Simulation summary

[r2SCAN+rVV10] Ca6Se5S (C2/m, monoclinic): S-site Vzz = 0.038 ×10²¹ V/m², asymmetry parameter η of the S EFG tensor = 0.11, S NQCC (absolute value) = 0.064 MHz, highest S NQR frequency = 0.032 MHz
[r2SCAN] Chevrel phase InMo6Se8: In-site Vzz = -7.46 ×10²¹ V/m², asymmetry parameter η of the In EFG tensor = 0.00, In NQCC (absolute value) = 139 MHz, highest In NQR frequency = 23.2 MHz, Mo-site Vzz = -2.38 ×10²¹ V/m², asymmetry parameter η of the Mo EFG tensor = 0.72